Compound	Space group	System	Method	Remark	Heat of formation [eV atom⁻¹]	experiment
Ba2P2O7	C2/m, no. 12	-	DFT-r2SCAN	-	-3.0	-
Sr3SiO5	P4/ncc, no. 130	-	MACE-MPA-0+D3(BJ) (machine-learned potential)	-	-3.2	-
LaCoGe3	I4mm	-	LAK	-	-0.4	-
YLa2O2	I4/mmm, no. 139	-	DFT-PBEsol	-	-2.1	-
NpBi3K3S8	R-3m, no. 166	-	r²SCAN+rVV10	-	-1.1	-
LiNbCl6	R-3	-	r²SCAN+rVV10	-	-1.7	-
GaB2NAs2	P3m1, no. 156	-	MS2	doubtful: it includes the strain energy of another functional's geometry	-0.2	-
Zn2RuTi3	I4/mmm, no. 139	I4/mmm order with 56% unlike pairs	PET-OMat-S (machine-learned potential)	-	-0.3	-
ZrPbK2Te4	P2/m, no. 10	-	r²SCAN+rVV10	-	-1.0	-
β-GaN	-	-	HSE06+D3	-	-0.6	GaN (P63mc): formation enthalpy -37.7 kcal/mol (standard heat of formation extracted from N2 equilibrium pressure curve, equilibrium N2 pressure)
In2Ra3O5Cl2	I4/mmm, no. 139	-	DFT-r2SCAN	-	-2.4	-
C16H12Cl2OS	P21, no. 4	-	r²SCAN+rVV10	-	-0.1	-